* calcium ferrite-type CaAl2O4 (space group Pnma): optB86b-vdW (remark: doubtful: it includes the strain energy of another functional's geometry) energy of formation -3.30 eV/atom; vs lab value: CaAl2O4 (P21/c): formation enthalpy = -2323 kJ/mol (298 K)
* IrSiTe (space group P21/c), at 600 K: DFT (r2SCAN) cubic forces at classical thermal displacements percent of harmonic 17, four phonon percent of heat carrying phonons scattering 5, tunnelling percent of conductivity 1
* monoclinic Ca2NiAs2 (space group C2/m, no. 12): DFT (r2SCAN) mean Bader charge (Ca) 1.41 e, mean Bader charge (Ni) -0.37 e, mean Bader charge (As) -1.23 e
* Ba2LaTaO6 (space group R-3): AM05 computed widest gap near the Fermi level 3.676 eV, computed gap between filled and empty levels 3.676 eV
* orthorhombic WMoFeB2 (space group Imm2, no. 44): DFT (r2SCAN) net moment 0.00 μB/atom
* monoclinic MgGa6Al3 (space group P21/m, no. 11): DFT (r2SCAN) elastic constant (C46) 1.1 GPa
* trigonal La3PTe2 (space group P-3m1, no. 164): r2SCAN+rVV10 shear modulus 34.6 GPa, Young's modulus 88.2 GPa, Poisson ratio 0.28, density 6.17 g/cm³, hydrostatic bulk modulus 65.5 GPa, universal anisotropy index 2.2
* Al30.9Mg11.4O57.7 glass: r2SCAN+rVV10 (remark: a learned potential made the glass) harmonic heat capacity (100 K) 0.244 J/(g K), harmonic heat capacity (150 K) 0.425 J/(g K), harmonic heat capacity (200 K) 0.583 J/(g K), harmonic heat capacity (250 K) 0.711 J/(g K), harmonic heat capacity (300 K) 0.811 J/(g K), harmonic heat capacity (400 K) 0.949 J/(g K)
* SnGeSe2 (space group Pmc21), (010) surface, ending in Sn over 2 Se, from the bulk band edges: hybrid DFT (HSE06) surface ionization energy 4.63 eV
* HgGeBr2 (space group R3m): r2SCAN+rVV10 distance to the next valence band 1.15 eV
* Ba4YRu3O12 (space group Cm): DFT (r2SCAN) net moment 0.00 μB/atom
* NaCl-type SrO, +2.4% biaxial strain in the (110) plane: HSE06+BSE refractive index at 589 nm with excitons 2.083; vs lab value: unstrained SrO (Fm-3m): refractive index = 1.87 (at 589.3 nm, 293 K)
* orthorhombic PbCuVO4(OH) (space group Pnma, no. 62): r2SCAN shifted to the HSE06 gap onset of direct absorption at 1 per μm 3.70 eV, computed onset above band gap 0.02 eV, onset of direct absorption at 10 per μm 3.79 eV, direct absorption at 589 nm 0.00 per μm, efficiency of an ideal solar cell 0.5 μm thick by direct absorption 0.5 %
* monoclinic MgBi2 (space group C2/m, no. 12): r2SCAN+rVV10 interband ε2 (3 eV) 15, interband ε2 (5 eV) 5.7
* P-3m1 Ta2C(01-11) on P42/mnm MnO2(100): r2SCAN+rVV10 with HSE06 band edges (remark: this method failed a lab check: a barrier's change between two metals on one substrate) electron barrier 0.12 eV, hole barrier 1.66 eV
* cubic V6FeRu (space group Pm-3, no. 200): DFT (r2SCAN) shear modulus 85.8 GPa, Young's modulus 226 GPa, Poisson ratio 0.32, density 7.39 g/cm³, hydrostatic bulk modulus 207 GPa, universal anisotropy index 0.52